Q: What does r2SCAN+rVV10 give for monoclinic ZnIr2S5 [P21/m]?
A: The unit cell volume (Z = 2) is 289.8 Å³ and the volume per atom is 18.11 Å³.

Task: estimate the PBEsol result for Rh4Zn3Al [I4/mmm].
Answer: unit cell volume 209.8 Å³ and number of atoms in the cell 16

Task: estimate the PET-MAD-S 1.6 (machine-learned potential) result for TeO2 [Ima2].
Answer: unit cell volume 400.8 Å³ and number of atoms in the cell 24

Q: What does PBEsol give for tetragonal CaHfLi2Sn4 [P4/mmm]?
A: The unit cell volume is 175.5 Å³ and the number of atoms in the cell is 8.

Task: estimate the PW91 result for orthorhombic InAlBi2 [Amm2].
Answer: unit cell volume 232.9 Å³ and number of formula units Z 2

Q: What does SevenNet-0 (machine-learned potential) give for tetragonal ordered In0.8Ga0.2As0.4P0.6 [I-4m2]?
A: The unit cell volume is 528.8 Å³ and the number of atoms in the cell is 20.

Q: What does r2SCAN give for La2NiAs2 [I4/mmm]?
A: The unit cell volume (Z = 2) is 267.2 Å³.

Q: What does r2SCAN give for pure-silica chabazite (SiO2) [R-3m]?
A: The unit cell volume (hexagonal axes) is 2376 Å³, the number of formula units Z is 36 and the volume per atom is 22.00 Å³.

Q: What does AM05 give for cubic CdO (cadmium oxide) [Fm-3m]?
A: The unit cell volume is 104.5 Å³ and the number of formula units Z is 4.

Q: What does MACE-MPA-0 (machine-learned potential) give for rhombohedral ZnGaAsS [R3m]?
A: The unit cell volume (hexagonal axes) is 265.7 Å³ and the number of atoms in the cell is 12.

Q: What does r2SCAN+SOC give for rhombohedral La2PtAu [R-3m]?
A: The unit cell volume (hexagonal axes) is 342.0 Å³ and the number of atoms in the cell is 12.

Task: estimate the r2SCAN result for tetragonal Ba2SrInC [P4/mmm].
Answer: unit cell volume 173.8 Å³, number of formula units Z 1 and volume per atom 34.77 Å³

Task: estimate the r2SCAN result for CuPt-ordered InGaAs2 [R3m].
Answer: unit cell volume (hexagonal axes) 307.5 Å³ and number of formula units Z 3

Task: estimate the r2SCAN result for rhombohedral Zr3NbC2N2 [R-3m].
Answer: unit cell volume (hexagonal axes) 290.4 Å³, number of atoms in the cell 24 and volume per atom 12.10 Å³

Q: What does PBE give for cubic Cr6GaPb [Pm-3]?
A: The unit cell volume is 107.6 Å³, the number of formula units Z is 1 and the volume per atom is 13.45 Å³.

Q: What does r2SCAN give for rhombohedral Co5Ga4As2 [R-3m]?
A: The unit cell volume (hexagonal axes) is 473.6 Å³ and the number of atoms in the cell is 33.

Task: estimate the LDA result for orthorhombic ordered In0.75Al0.25P0.75As0.25 [Pmm2].
Answer: unit cell volume 193.5 Å³ and number of atoms in the cell 8

Q: What does r2SCAN give for rhombohedral Sc6IrO12 [R-3]?
A: The unit cell volume (hexagonal axes, 57 atoms) is 644.1 Å³.

Q: What does r2SCAN give for monoclinic Ti4NbIr [C2/m]?
A: The unit cell volume is 195.7 Å³ and the number of formula units Z is 2.

Q: What does EAM (force field) give for CoTiNiAl [Pmmm]?
A: The unit cell volume (Z = 1) is 55.54 Å³ and the volume per atom is 13.88 Å³.

Q: What does SevenNet-l3i5 (machine-learned potential) give for CuHg2GaSe4 [I-4]?
A: The unit cell volume is 423.5 Å³, the number of atoms in the cell is 16 and the volume per atom is 26.47 Å³.

Task: estimate the HSE06+D3 result for monoclinic C18H15NO2 [P21].
Answer: unit cell volume (Z = 2) 672.1 Å³ and volume per atom 9.335 Å³

Task: estimate the PET-OMATPES (a learned potential that was trained on r2SCAN), at its own relaxed structure and not DFT's result for orthorhombic HgSO4 (mercuric sulfate) [Pmn21].
Answer: unit cell volume 153.5 Å³ and number of formula units Z 2

Q: What does r2SCAN give for CoNiSi4 [P4/mmm]?
A: The unit cell volume (6 atoms) is 75.84 Å³.

Task: estimate the r2SCAN result for tetragonal BaMg4Ge2 [P42/mnm].
Answer: unit cell volume 338.9 Å³ and number of formula units Z 2

Q: What does r2SCAN give for hexagonal Nb2Mn3Ir [P63/mmc]?
A: The unit cell volume (Z = 2) is 178.7 Å³.

Task: estimate the LAK result for tetragonal BeAg2SiSe4 [I-4].
Answer: unit cell volume 375.5 Å³ and number of formula units Z 2

Q: What does CHGNet 0.3.0 (machine-learned potential) give for orthorhombic Nb2AsP [Imm2]?
A: The unit cell volume is 135.8 Å³ and the number of formula units Z is 2.

Q: What does PBEsol+D3 give for orthorhombic BaSnF4 (barium tetrafluorostannate) [Amm2]?
A: The unit cell volume (12 atoms) is 215.8 Å³.

Task: estimate the MACE-MPA-0 (machine-learned potential) result for pyrite-type palladium diselenide.
Answer: unit cell volume 245.0 Å³, number of formula units Z 4 and volume per atom 20.42 Å³

Q: What does PBE+D3(BJ) give for As2O3 [Pccn]?
A: The unit cell volume (20 atoms) is 309.1 Å³ and the volume per atom is 15.45 Å³.

Q: What does r2SCAN give for monoclinic Cd4Hg2SeTe5 [Cm]?
A: The unit cell volume (Z = 2) is 823.2 Å³.